First-principles data

- rhombohedral Pb₄SnS₂Se₃ [R-3m, no. 166]: SevenNet-0 (machine-learned potential) cell volume (hexagonal axes, Z = 3) 852.8 Å³
- orthorhombic Sc₂AlN₃ [Immm, no. 71]: HSE06 cell volume 124.9 Å³, number of atoms in the cell 12
- ilmenite-type NiTiO₃: r2SCANh cell volume (hexagonal axes, Z = 6) 299.1 Å³, volume per atom 9.970 Å³
- rhombohedral HfTiSnS₆ [R3, no. 146]: MACE-MPA-0+D3(BJ) (machine-learned potential) (remark: doubtful: it relaxed to a cell whose proportions differ from the given one's by over 8%) cell volume (hexagonal axes, Z = 3) 561.2 Å³
- SmRhIn [P-62m]: r²SCAN cell volume 196.1 Å³, number of atoms in the cell 9
- AgCuAl2 [P4mm]: EAM (force field) cell volume (4 atoms) 62.54 Å³
- cubic Au₂S [Pn-3m, no. 224]: PET-MAD-S 1.6 (machine-learned potential) cell volume 148.9 Å³, number of formula units Z 2, volume per atom 24.81 Å³
- monoclinic W₄TaMo₃ [Pm, no. 6]: EAM (force field) cell volume 134.3 Å³, number of atoms in the cell 8
- Ga3AlN2Sb2 [Cmm2]: PBEsol cell volume (16 atoms) 294.2 Å³
- zinc-blende CdSe [F-43m]: SCAN cell volume 230.1 Å³, number of atoms in the cell 8
- Hf4PbGe [I422]: PBEsol cell volume (Z = 2) 248.0 Å³
- orthorhombic NbTi₃N₄ [Pmmm, no. 47]: MACE-MPA-0 (machine-learned potential) cell volume 78.99 Å³, number of formula units Z 1, volume per atom 9.874 Å³
- cubic Fe₂AuGa [Fm-3m, no. 225]: PBEsol cell volume 213.6 Å³, number of atoms in the cell 16
- tetragonal NaLaHfSnO₆ [I-4, no. 82]: SevenNet-0 (machine-learned potential) cell volume (20 atoms) 267.5 Å³, volume per atom 13.37 Å³
- tetragonal YPt₂Sb₂ [I4/mmm, no. 139]: PBE cell volume 232.4 Å³, number of formula units Z 2
- rhombohedral Ru₂N [R-3m, no. 166]: LDA cell volume (hexagonal axes) 95.65 Å³, number of formula units Z 3